DFT results

orthorhombic NaMgN (Pnma, no. 62)
functional: DFT (r2SCAN)
cell volume V: 146.8 Å³
number of atoms in the cell: 12
volume per atom: 12.23 Å³

monoclinic Na5TlFeO4 (Cc, no. 9)
functional: PBE+U
unit cell volume: 676.7 Å³
number of formula units Z: 4

orthorhombic InHf2O4N (Cmcm, no. 63)
functional: DFT (r2SCAN)
cell volume: 452.2 Å³
number of formula units Z: 4
volume per atom: 14.13 Å³

rock-salt HgS
functional: PET-OMAD-S (machine-learned potential)
unit cell volume (8 atoms): 161.6 Å³
volume per atom: 20.20 Å³

trigonal Ba2SrGa2 (P-3m1, no. 164)
functional: vdW-DF3-opt2
conventional cell volume: 184.8 Å³
number of atoms in the cell: 5

TlAl4P3S2 (P-4m2)
functional: rev-vdW-DF2
unit cell volume: 218.0 Å³
number of formula units Z: 1

Ag2ZnSnTe4 (I-4)
functional: hybrid DFT (HSE06)
cell volume: 519.1 Å³
number of formula units Z: 2

monoclinic CoPb (C2/m, no. 12)
functional: PET-OMat-S (machine-learned potential)
volume of the unit cell: 295.7 Å³
number of atoms in the cell: 16
volume per atom: 18.48 Å³